Simulation summary

formula & space group & method & mean energy of a set of vacancies [eV] \\
\hline
B2 OsAl & - & r2SCAN & 1.90 \\
Cu5 Fe1 Sc6 & Immm, #71 & r2SCAN & 1.24 \\